First-principles data

According to r2SCAN+D3(BJ)-ATM, In2Ga4Te3S3 in #8 has a conventional cell volume of 656.2 Å³ and a number of formula units Z of 2.
According to PBEsol, LaAuZn2In in #119 has a conventional cell volume (10 atoms) of 207.9 Å³ and a volume per atom of 20.79 Å³.
According to EAM (force field), CoAgAl2 in #225 has a conventional cell volume (Z = 4) of 253.0 Å³.
At the r2SCAN+rVV10 level, RbLi4AsI2 in #123 shows a conventional cell volume (8 atoms) of 208.9 Å³.
At the r²SCAN level, LiMn6Ge4Bi2 in #38 shows a conventional cell volume (Z = 2) of 468.5 Å³.
At the PBE level, ordered Sn0.4Ge0.6S in #12 shows a conventional cell volume (20 atoms) of 445.5 Å³.
According to r²SCAN, AgSn3 in #164 has a conventional cell volume (Z = 1) of 98.84 Å³.
According to r²SCAN, AgAuZn2 in #8 has a conventional cell volume of 124.7 Å³, a number of formula units Z of 2 and a volume per atom of 15.59 Å³.
At the AM05 level, tetragonal CsO2 in #139 shows a conventional cell volume of 141.8 Å³, a number of formula units Z of 2 and a volume per atom of 23.64 Å³.
At the LDA level, Sc2InGaO6 in R3 shows a conventional cell volume (hexagonal axes) of 334.4 Å³ and a number of atoms in the cell of 30.
According to LDA, RhTe3 in #12 has a conventional cell volume (Z = 4) of 400.8 Å³.
At the WC level, Mg6In2N in #225 shows a conventional cell volume (Z = 4) of 699.5 Å³.
At the PBE+D3(BJ) level, BiBr3 in #12 shows a conventional cell volume (Z = 4) of 569.5 Å³.
At the PBE level, K2Ca2AsSb in P4mm shows a conventional cell volume of 221.1 Å³ and a number of formula units Z of 1.
At the PET-OMAD-S (machine-learned potential) level, TaRh2Al in #123 shows a conventional cell volume of 57.08 Å³, a number of atoms in the cell of 4 and a volume per atom of 14.27 Å³.
According to r²SCAN, Mn2Ir in #63 has a conventional cell volume of 165.8 Å³ and a number of formula units Z of 4.
At the MACE-MPA-0 (machine-learned potential) level, Hf5C4N in #166 shows a conventional cell volume (hexagonal axes, Z = 3) of 371.0 Å³.
According to r²SCAN, ordered Cs1.5Rb0.5N3Cl in #75 has a conventional cell volume of 305.1 Å³ and a number of atoms in the cell of 12.
According to r2SCAN+U+rVV10, perovskite CuSeO3 in #62 has a conventional cell volume of 228.4 Å³, a number of atoms in the cell of 20 and a volume per atom of 11.42 Å³.
According to mBEEF, TiTe2 in Fd-3m has a conventional cell volume (48 atoms) of 1388 Å³ and a volume per atom of 28.92 Å³.
At the r²SCAN level, orthorhombic NdCoO3 in #62 shows a conventional cell volume of 215.4 Å³ and a number of formula units Z of 4.
At the r²SCAN level, Na3SbSe3 in #198 shows a conventional cell volume (Z = 4) of 731.6 Å³.
According to r2SCAN+rVV10, FeCo5Ga2 in #123 has a conventional cell volume of 91.04 Å³ and a number of formula units Z of 1.
According to PBEsol, Sc2Hf3Co2 in #2 has a conventional cell volume (7 atoms) of 129.5 Å³.
According to PET-OMAD-S (machine-learned potential), Hf2Zr2CN3 in #47 has a conventional cell volume of 94.35 Å³, a number of formula units Z of 1 and a volume per atom of 11.79 Å³.
According to PBEsol, ZnCu3S4 in #215 has a conventional cell volume (Z = 1) of 140.3 Å³.
At the r2SCAN+U+rVV10 level, V3SI3Br4 in #8 shows a conventional cell volume (Z = 2) of 624.8 Å³ and a volume per atom of 28.40 Å³.
According to GFN1-xTB (tight binding), ZrMoSe4 in P-6m2 (remark: doubtful: it relaxed to a cell whose proportions differ from the given one's by over 8%) has a conventional cell volume (Z = 1) of 131.7 Å³.
According to SevenNet-l3i5 (machine-learned potential), Hf2SiGeO8 in #119 has a conventional cell volume of 273.8 Å³, a number of formula units Z of 2 and a volume per atom of 11.41 Å³.
According to PET-OMAD-S (machine-learned potential), AlB4N5 in #82 has a conventional cell volume of 133.5 Å³ and a number of formula units Z of 2.
At the PBEsol level, CaPtSn in #129 shows a conventional cell volume of 142.5 Å³ and a number of formula units Z of 2.
At the r2SCANh level, Ag2O3 in #43 shows a conventional cell volume of 496.8 Å³, a number of atoms in the cell of 40 and a volume per atom of 12.42 Å³.